crystal, space group, theory, lattice contribution to the a-axis thermal conductivity at 300 K (HSE06 + BTE) [W m⁻¹ K⁻¹], lattice thermal conductivity along the b axis at 300 K from the Boltzmann transport equation with HSE06 [W m⁻¹ K⁻¹], c-axis κ_l at T = 300 K obtained by solving the BTE at the HSE06 level [W m⁻¹ K⁻¹], "phonon mean free path at 50% cumulative lattice thermal conductivity at 300 K (BTE, HSE06) [nm]", "isotopically pure mean κ_L at 300 K (HSE06, BTE) [W m⁻¹ K⁻¹]", HSE06-BTE ratio of four-phonon to total scattering for heat-conducting modes at T = 300 K [%]
Cu2CdSiSe2S2, C2, HSE06, 3.29, 3.56, 3.72, 132.2, 3.55, 15.8